DFT results

SnPtI8 (C2, No. 5) by r2SCAN+rVV10 -> theoretical density 5.88 g/cm3, formation energy ΔEcp relative to the most competing phases 49 meV per atom, cohesive energy Ec 2.36 eV atom⁻¹